At the hybrid DFT (HSE06) level, C12H14CaN4O8 (C2/c) shows a calculated direct gap E_g^dir of 4.69 eV and a calculated band gap including spin-orbit coupling of 4.65 eV.
At the DFT (r2SCAN) level, tetragonal MgRh4CuGa2 (P4/mmm) shows a formation enthalpy of -0.6 eV atom⁻¹.
At the DFT (r2SCAN) level, tetragonal MgCu4Zn8 (I4/mmm) shows a real permittivity ε′ at 633 nm of -28 and an imaginary part of the dielectric constant at a wavelength of 633 nm of 26.
At the r²SCAN+rVV10 with HSE06 band edges level, a Sb antisite on the Ga site (Sb_Ga) in tetragonal Ga2AlSb3 (I-4m2) (defect formation energy minimized over growth conditions) shows a charge-state +2 formation energy (E_F at the VB maximum) of 0.63 eV, a charge-state +1 formation energy (E_F at the VB maximum) of 0.95 eV, a charge-state 0 formation energy (E_F at the VB maximum) of 1.71 eV, a charge-state -1 formation energy (E_F at the VB maximum) of 2.88 eV, a charge-state -2 formation energy (E_F at the VB maximum) of 4.22 eV and a charge-state -3 formation energy (E_F at the VB maximum) of 5.76 eV.
According to DFT (r2SCAN), monoclinic MgAu5 (C2/m) has a density of states at the Fermi level with spin-orbit coupling of 0.28 per eV per atom.
At the DFT (r2SCAN) level, orthorhombic RaUO4 (Pbcm) shows a V_zz(Ra) of 13.7 ×10²¹ V/m², a (V_xx − V_yy)/V_zz at the Ra site of 0.61, a V_zz(U) of 45.2 ×10²¹ V/m² and a (V_xx − V_yy)/V_zz at the U site of 0.38.
According to DFT (r2SCAN), orthorhombic La2Cu3Ga (Pmm2) has an ω_p of 3.74 eV, a root-mean-square Fermi velocity of 4.51 ×10⁵ m/s, a product of resistivity and mean free path of 16.9 ×10⁻¹⁶ Ω m², a minimum plasma energy ħω_p of 2.95 eV, a Drude plasma energy (maximum over directions) of 4.20 eV and an electrical resistivity times electron mean free path (ρ·λ) for transport along the best axis of 14.2 ×10⁻¹⁶ Ω m².
According to DFT (r2SCAN), monoclinic SrAu2Sn2 (P21/m) has a formation enthalpy of -0.6 eV atom⁻¹.
At the DFT (r2SCAN) level, cubic MgAu7 (Fm-3m) (remark: metallic, and in good metals electrons carry most of the heat) shows a K/G of 7.59, a speed of longitudinal sound waves of 3.14 km s⁻¹, a transverse speed of sound of 1.05 km s⁻¹, a mean sound speed of 1.19 km s⁻¹, a Debye temperature θ_D of 137 K and a minimum lattice thermal conductivity of 0.43 W/m·K.
At the DFT (r2SCAN) level, tetragonal MnZnO2 (P-4m2) shows a N(E) within ~0.4 eV of E_F of 0.128 states/eV per atom, an electron spin polarization in an energy window around E_F of 97.83 %, a Γ-point frequency of the computational cell's topmost phonon branch of 520.6 cm⁻¹, a largest single-site spin moment (m_max) of 4.189 μB and a mixing enthalpy with respect to F-43m ZnO and F-43m MnO of -13.40 meV per atom.
At the Meep, on r²SCAN with the gap of HSE06 level, trigonal MnPt2Se6 (P-31m) shows a 365 nm extinction ratio as a wire-grid polarizer of 27.4 dB and a wire-grid polarizer transmittance at 365 nm of 65 %.
At the r²SCAN with HSE06 band edges level, the RuO2/c-BN(110) interface (remark: this method failed its lab check) shows a barrier height Φ_Bn of 4.00 eV and a barrier height Φ_Bp of 1.78 eV.
At the DFT (r2SCAN) level, Ta2O5 (Cm) (at 300 K) shows a percentage ratio of third-order to harmonic forces under classical thermal sampling of 13, a four-phonon scattering as a percentage of all scattering of heat-carrying phonons of 9 and a percentage of lattice thermal conductivity from wave-like tunnelling of 23.
According to DFT (r2SCAN), tetragonal Hf2TiP2 (P4/mbm) has a real permittivity ε′ at 633 nm of 2.1 and an imaginary part of the dielectric constant at a wavelength of 633 nm of 16.
According to DFT (r2SCAN), monoclinic InAl2GaN2Sb2 (Pm) has a lowest ω_opt(Γ) (< 0 if imaginary) of 56.02 cm⁻¹.
According to DFT (r2SCAN), tetragonal In3AlSb4 (I-42m) has a Tr(ε_∞)/3 of 13.30, a mean static relative permittivity ε_s of 15.2, an average polar phonon energy of 23 meV and an average phonon energy ⟨ħω⟩ of 17 meV.
At the PBEsol+DMFT level, Zn-site Cu (Cu_Zn) (site 1 of 2) in trigonal Cd3ZnS4 (P3m1) (1/6 substitution) shows a largest paramagnetic-state d-shell local moment at long times of 0.006 μB and a largest unscreened (instantaneous) d-shell local moment of 0.159 μB.
At the r²SCAN+rVV10 level, monoclinic Ca3Ga2Bi4 (C2/c) shows a V_zz(Ga) of 2.84 ×10²¹ V/m², a (V_xx − V_yy)/V_zz at the Ga site of 0.49, a Ga quadrupolar coupling constant C_Q (absolute value) of 11.7 MHz and a highest NQR transition frequency for Ga of 6.10 MHz.
According to hybrid DFT (HSE06), orthorhombic CrPd3As2 (Ibam) has a N(E) within ~0.4 eV of E_F of 0.377 states/eV per atom, an electron spin polarization in an energy window around E_F of -24.32 % and a largest single-site spin moment (m_max) of 3.147 μB.
According to DFT (r2SCAN), rhombohedral MnIr2Sn4 (R-3m) (lattice fixed to that of MnIr2Al4) has a N(E) within ~0.2 eV of E_F of 0.234 states/eV per atom, a polycrystalline shear modulus in the Voigt-Reuss-Hill approximation of 91.57 GPa, an isotropic Young's modulus in the Voigt–Reuss–Hill (VRH) scheme of 255.0 GPa, an elastic constant C11 of 516.4 GPa, an elastic constant C12 of 327.8 GPa and an elastic constant C13 of 327.4 GPa.
At the hybrid DFT (HSE06) level, orthorhombic KV4O10F (Cmc21) (temperature: 300) shows a lattice thermal conductivity along the most conductive direction at 300 K from the Boltzmann transport equation with HSE06 of 1.62 W/m·K, a direction-averaged LTC in the isotopically pure limit at 300 K (phonon BTE at the HSE06 level) of 1.32 W/m·K, a relative contribution of four-phonon processes to the scattering of heat-carrying modes at 300 K, from the Boltzmann transport equation with HSE06 of 17.0 %, a MFP below which phonons contribute 50% of κ_lat at 300 K (HSE06, BTE) of 2.2 nm, a BTE-calculated a-axis lattice thermal conductivity κ_L at T = 300 K at the HSE06 level of 0.73 W/m·K and a phononic thermal conductivity κ_ph parallel to the crystallographic b axis at 300 K from the BTE at the HSE06 level of 1.62 W/m·K.
According to DFT (r2SCAN), Al6PAs5 (P-4m2) has an orientationally averaged effective hole mass (harmonic average) of 0.284 mₑ.
According to DFT (r2SCAN), cubic ScMgCuAu (F-43m) has a rigidity modulus of 40.1 GPa, a Young's modulus of 106 GPa, a Poisson's ratio σ of 0.32, a ρ_calc of 7.95 g cm⁻³, a B of 97.9 GPa and a universal anisotropy index A^U of 1.1.
According to DFT (r2SCAN), monoclinic Hf6GeAs3P2 (C2/m) has a L* of 72, an a* (CIELAB colour) of 0.00, a CIELAB b* of 1 and a chroma (C*_ab) of 1.